First-principles data

formula  space group  case  theory  remark  result
monoclinic LuHgF5  C2/c, No. 15  -  PBE0  -  calculated band gap E_g 5.57 eV
triclinic Pd8Pt3Au  P-1, No. 2  -  r2SCAN  -  magnetic moment 0.36 μ_B/atom
orthorhombic Rb3Y2(BO3)3  Pna2_1, No. 33  -  r2SCAN  -  m_h* along b 9.1 m0; hole eff. mass (c direction) 15 m0
modified spinel Zn2SiO4  -  -  r2SCAN  -  elastic stiffness constant C44 80.5 GPa; elastic stiffness constant C55 89.6 GPa; elastic stiffness constant C66 51.1 GPa
monoclinic CuHg2BSe4  C2, No. 5  -  r2SCAN  -  V/N 22.5 Å³/atom
amorphous ZrO2  -  Rh on Zr's site  HSE06  this method failed its lab check; a learned potential made the glass  site-to-site standard deviation of the ε(+1/0) transition level relative to the valence band maximum 0.39 eV; site-to-site standard deviation of the ε(0/-1) transition level relative to the valence band maximum 0.23 eV; site-to-site standard deviation of the ε(-1/-2) transition level relative to the valence band maximum 0.29 eV; site-to-site standard deviation of the ε(-2/-3) transition level relative to the valence band maximum 0.33 eV; site-to-site standard deviation of the ε(+1/-1) transition level relative to the valence band maximum 0.20 eV
rock-salt SnAs  -  -  r2SCAN  without LO-TO splitting  ω_max(Γ) 82 cm⁻¹
BaAgAsS3  C2/m  -  r²SCAN+rVV10  -  EFG V_zz (Ag) -11.4 ×10²¹ V/m²; silver electric field gradient (EFG) asymmetry parameter 0.77; EFG V_zz (Ba) -7.67 ×10²¹ V/m²; barium electric field gradient (EFG) asymmetry parameter 0.25; magnitude of C_Q(Ba) 43.8 MHz; highest Ba NQR frequency 22.1 MHz
cubic Cu6ZnO8  Fm-3m, No. 225  -  r2SCAN  -  volume scaling exponent of the magnetic moment 0.63; bulk modulus B 152 GPa
ZnSnF6  R-3  (01-12) surface  HSE06, as a correction to r²SCAN+rVV10  -  surface HSE06 ionization potential 11.92 eV; EA (HSE06, most stable surface) 5.52 eV
monoclinic K2PuBr6  C2/m, No. 12  -  r²SCAN+rVV10 shifted to the HSE06 gap  -  refractive index for 589 nm light polarised at an angle of 18° to the a-axis 1.94; refractive index for 589 nm light polarised parallel to the b-axis 1.96; index of refraction at 589 nm for light polarized 53° from the c-axis 2.07
tetragonal Ti5V2N8  I4/mmm, No. 139  -  r2SCAN  -  compression modulus 259 GPa
cubic NbFeRuAl  F-43m, No. 216  -  HSE06  -  calculated min. direct gap 0.77 eV; calculated E_g^SOC 0.76 eV; calculated minimum direct band gap with spin-orbit coupling 0.76 eV
tetragonal Ba2CaS2I2  I4/mmm, No. 139  -  r²SCAN+rVV10  -  effective mass of holes in the a–b plane 0.59 m0
monoclinic Cu2CdSnTeSe3  Cm, No. 8  hydrogen interstitial, in the growth that favours it most  r²SCAN+rVV10 with HSE06 band edges  further charges may be stable  formation energy with the Fermi level at midgap 1.47 eV
cubic PtSbP  P2_13, No. 198  -  r2SCAN  -  E above hull 83 meV/atom; cohesive energy per atom 4.45 eV/atom; ρ 10.08 g cm⁻³; ΔE_f with SOC -0.572 eV/atom
hexagonal TbGa3  P6_3/mmc, No. 194  (0001)-oriented surface  r2SCAN  -  surface energy per unit area 1.19 J/m²
orthorhombic Y3CrB7  Cmcm, No. 63  -  r2SCAN  metallic, and in good metals electrons carry most of the heat  K/G 1.09; longitudinal sound velocity 8.47 km/s; transverse acoustic velocity 5.44 km/s; v_m 5.97 km/s; Θ_D 785 K; minimum lattice thermal conductivity 2.1 W/mK
orthorhombic TaZr2  Cmmm, No. 65  -  r2SCAN  -  ρ 9.531 g cm⁻³; nearest-neighbor distance averaged over all atoms 2.968 Å; unit-cell parameter a 4.936 Å; unit-cell parameter b 14.74 Å; c-axis lattice parameter 3.481 Å; mean distance d_avg of the 8 nearest atoms from the Zr site 3.030 Å
hexagonal La2Au3Al6  P-62m, No. 189  -  r2SCAN  -  EFG V_zz (La) -4.63 ×10²¹ V/m²; lanthanum electric field gradient (EFG) asymmetry parameter 0.00; magnitude of C_Q(La) 23.1 MHz; highest La NQR frequency 4.94 MHz
triclinic AgIn3Se5  P1, No. 1  -  r²SCAN with spin–orbit coupling  The undoped crystal's own electrons and holes change the coefficient by 10 μV/K or more up to 10¹⁸ per cm³ at 900 K, and the second set's often at heavier doping and lower temperature too. Those values hang on the gap, and on giving electrons and holes the same relaxation time. r2SCAN usually makes a gap too narrow. HSE06 gives these bands a gap of 1.28 eV  undoped Seebeck coefficient at 600 K -541 μV K⁻¹; undoped Seebeck coefficient at 900 K -377 μV K⁻¹
NiPtZn3  C2/c  -  r2SCAN  -  imaginary dielectric function ε_2 (interband only) at 0.5 eV 67; imaginary dielectric function ε_2 (interband only) at 0.75 eV 35; imaginary dielectric function ε_2 (interband only) at 1 eV 24; imaginary dielectric function ε_2 (interband only) at 1.25 eV 19; imaginary dielectric function ε_2 (interband only) at 1.5 eV 18; imaginary dielectric function ε_2 (interband only) at 2 eV 16
cubic lead sulfide (100) on a tetragonal magnesium silicon arsenide (110) substrate, coincidence cell 3  -  -  r²SCAN+rVV10  -  work of separation per unit area 0.731 J/m²; smallest cross-interface atomic separation 2.19 Å; potential step due to the interface dipole -0.708 eV
monoclinic Ca3RhIn2  C2/c, No. 15  -  r2SCAN  -  worst-axis resistivity scaling figure of merit ρ_0 × λ 43.0 ×10⁻¹⁶ Ω m²